Calculated properties

Na5LiAs2 in Pmma
functional: DFT (PBE)
conventional cell volume: 380.8 Å³
number of formula units Z: 2